tetragonal I4 K2 Te1 (#139) / TM / volume: 42.2 Å³ per atom
trigonal As2 Cr2 Cu1 (#156) / r²SCAN+rVV10 / volume: 16.8 Å³ per atom
LaNi2As2 (I4/mmm), +0.75% biaxial strain in the (001) plane / PBEsol / lowest optical phonon at the zone centre (negative if imaginary): -33.34 cm⁻¹
tetragonal As2 Ce1 Rh2 (#129) / r²SCAN / reflectance (450 nm): 41 % / reflectance (550 nm): 46 % / reflectance (633 nm): 50 % / reflectance (650 nm): 52 %
ZnBr2 (I41/acd) / r²SCAN-L / formation energy: -0.98 eV per atom; vs observed: formation enthalpy -328 kJ/mol (298 K)
Ca12Au5N2 (C2/m) / r²SCAN / resistivity times mean free path along worst axis: 70.4 ×10⁻¹⁶ Ω m²
triclinic C7H14Cl2N4O2Zn (#2) / r²SCAN+rVV10 / elastic constant (C45): -0.2 GPa / elastic constant (C46): 1.7 GPa / elastic constant (C56): -2.2 GPa
tetragonal Al5 Mg2 Ti1 (#139) / r²SCAN / formation energy: -0.17 eV per atom